We ran r²SCAN on Zr4HfSiN2 in P-6m2 and found that its bulk elastic modulus is 154 GPa.
When TiCu2Al in P4mm is calculated with MACE-MPA-0 (machine-learned potential), the bulk elastic modulus is 127 GPa.
When Ba2AgGa4Al3 in P-4m2, tetragonal is calculated with r²SCAN, the bulk elastic modulus is 55 GPa.
When SnNb(PO4)2 in C2/m, monoclinic is calculated with r²SCAN, the bulk elastic modulus is 70 GPa.
We ran revPBE on A15 Mo3Si in Pm-3n, cubic and found that its bulk elastic modulus is 243 GPa.
When Li2CdSb in Fm-3m is calculated with r²SCAN, the bulk elastic modulus is 39 GPa.
We ran r²SCAN on Ba4Ru3O12 in R-3m, rhombohedral and found that its bulk elastic modulus is 113 GPa.
When Ba3MgTa2S9 in P-3m1 is calculated with MACE-MPA-0 (machine-learned potential), the bulk elastic modulus is 57 GPa.
We ran PBEsol on V2CrRh5 in Amm2, orthorhombic (remark: not the ground state) and found that its bulk elastic modulus is 257 GPa.
When MgZrNi4 in F-43m, cubic is calculated with PBEsol, the bulk elastic modulus is 169 GPa.
When CaV4O10 in Pmm2, orthorhombic is calculated with r2SCAN+U, the bulk elastic modulus is 61 GPa.
When Co2FeGa in Fm-3m, cubic is calculated with HSE06, the bulk elastic modulus is 99 GPa.
When Cr2FeNi9 in P4/mmm, tetragonal is calculated with r²SCAN, the bulk elastic modulus is 196 GPa.
We ran r2SCAN+rVV10 on ZnAl4As4Se in R3m, rhombohedral and found that its bulk elastic modulus is 75 GPa.
We ran r²SCAN on Nb7Sb8Te6 in Im-3m and found that its bulk elastic modulus is 99 GPa.
When Sr2IrGa3 in P6_3/mmc, hexagonal is calculated with r²SCAN, the bulk elastic modulus is 64 GPa.
We ran r²SCAN on Ba3RuO6 in P2_1/c, monoclinic and found that its bulk elastic modulus is 96 GPa.
We ran r2SCAN+U on V3Si2O8 in Pc, monoclinic and found that its bulk elastic modulus is 186 GPa.
When FeGaF6 in R-3, rhombohedral is calculated with r2SCAN+U, the bulk elastic modulus is 34 GPa.
We ran SevenNet-0 (machine-learned potential) on SrCaRu2O6 in C2/m, monoclinic and found that its bulk elastic modulus is 137 GPa.
We ran r²SCAN on B2 HoMg and found that its bulk elastic modulus is 45 GPa.
When Tl2Zn(H2P2O7)2·2H2O in P-1, triclinic is calculated with r²SCAN, the bulk elastic modulus is 24 GPa.
When Zr4Ru2In5 in P2/m, monoclinic is calculated with r²SCAN, the bulk elastic modulus is 100 GPa.
When Ba3Sr5 in Cmmm is calculated with r²SCAN, the bulk elastic modulus is 10 GPa.